1. CoMo2 (No. 140): PBEsol unit cell volume 163.4 Å³, number of formula units Z 4
2. Mn6NbTa2Ti3Ge5Si (No. 38): r²SCAN unit cell volume 539.6 Å³, number of formula units Z 2
3. Fe2V4O13 (iron tetrapolyvanadate) (No. 12): r²SCAN+U unit cell volume 460.2 Å³, number of formula units Z 2
4. Sc2YLi3S3Te3 (No. 157): r²SCAN unit cell volume (Z = 1) 298.0 Å³, volume per atom 24.84 Å³
5. Al4NiAgRu2 (No. 99): r²SCAN unit cell volume (Z = 1) 109.2 Å³
6. RhAgS2 (No. 160): r²SCAN+rVV10 unit cell volume (hexagonal axes, 12 atoms) 214.8 Å³
7. Ag2Pd9Mo (No. 123): r²SCAN unit cell volume (Z = 1) 183.1 Å³
8. CuPdPtV (No. 216): MACE-MPA-0 (machine-learned potential) unit cell volume 227.9 Å³, number of atoms in the cell 16
9. Sb2GaP2As (No. 107): PBEsol unit cell volume (Z = 2) 257.1 Å³
10. Zn3MgHg2Se6 (No. 9): PBE unit cell volume (48 atoms) 1283 Å³
11. InPt2Al (No. 63): r²SCAN+D3(BJ)+SOC unit cell volume 274.9 Å³, number of formula units Z 4, volume per atom 17.18 Å³
12. chalcopyrite silver gallium selenide: SevenNet-0 (machine-learned potential) unit cell volume (Z = 4) 413.0 Å³
13. ZrSi3O8 (No. 6): PBEsol unit cell volume (Z = 1) 167.6 Å³, volume per atom 13.96 Å³
14. Si7P6S2 (No. 10): r²SCAN unit cell volume (Z = 4) 1442 Å³
15. Al6CoFe5 (No. 65): PET-OMat-S (machine-learned potential) unit cell volume (Z = 2) 284.1 Å³
16. VTa3O10 (No. 8): PBE unit cell volume (Z = 2) 458.6 Å³